According to r2SCAN-L, Ti6Fe7 (space group R-3m, rhombohedral) (remark: doubtful) has an electronic DOS in a window of about ±0.4 eV centered on the Fermi energy of 0.943 states/eV per atom, a spin polarisation in the vicinity of the Fermi level of -1.50 % and a maximum local spin moment of 1.596 Bohr magnetons.
According to r2SCAN meta-GGA, In2Se (space group C2/m) has an electronic DOS in a window of about ±0.4 eV centered on the Fermi energy of 0.173 states/eV per atom.
According to BEEF-vdW, Fe(Al)^0 (next to 10 Fe) in ordered Fe5Ga0.5Al2.5 (space group C2, monoclinic) (32-atom cell) (remark: doubtful: the cells may differ in a second way, such as a distortion that only some of them made, so their differences needn't come from the stated change) has an electronic DOS in a window of about ±0.4 eV centered on the Fermi energy of 0.745 states/eV per atom, a spin polarisation in the vicinity of the Fermi level of -41.45 %, a net spin magnetic moment per cell of 45.61 Bohr magnetons and a maximum local spin moment of 2.601 Bohr magnetons.
At the HSE06 hybrid DFT level, Ti(Ca) in CaPd6Bi (space group P4/mmm, tetragonal) (1 in 4) shows an electronic DOS in a window of about ±0.4 eV centered on the Fermi energy of 0.256 states/eV per atom.
According to HSE06 hybrid DFT, TaSiTe (space group P4/nmm) has an electronic DOS in a window of about ±0.4 eV centered on the Fermi energy of 0.355 states/eV per atom.
According to r2SCAN meta-GGA, Ta2Nb3HfC6 (space group P3m1, trigonal) (on the lattice of Ta2Nb3VC6) has an electronic DOS in a window of about ±0.4 eV centered on the Fermi energy of 0.296 states/eV per atom.
According to TM, La8AgAuAl2 (space group I4/mmm, tetragonal) (+4.5% shear strain between [100] and [001]) has an electronic DOS in a window of about ±0.4 eV centered on the Fermi energy of 1.025 states/eV per atom, a strain energy of 5.414 meV atom⁻¹ and a τ_shear of 1.303 GPa.
At the HSEsol level, Zr4CuSe4S4 (space group F-43m, cubic) shows an electronic DOS in a window of about ±0.4 eV centered on the Fermi energy of 0.261 states/eV per atom.